First-principles data

At the PBEsol+DMFT at 600 K level, FeO (I-4m2, tetragonal) (double counting: following, bands: pbesol, kelvin: 600) shows a fractional character of one magnetic ion type at the poorer band-gap edge from DMFT of 0.00 %.